Computed values

1. Bi2O2Te (I4/mmm): HSE12 unit cell volume (Z = 2) 199.6 Å³, volume per atom 19.96 Å³
2. BaSb2B2O7 (R32): r2SCAN+rVV10 unit cell volume (hexagonal axes) 490.0 Å³, number of formula units Z 3